Calculated properties

Task: estimate the r²SCAN result for Zr24SbO47 (space group P1).
Answer: unit cell volume 864.0 Å³, number of atoms in the cell 72 and volume per atom 12.00 Å³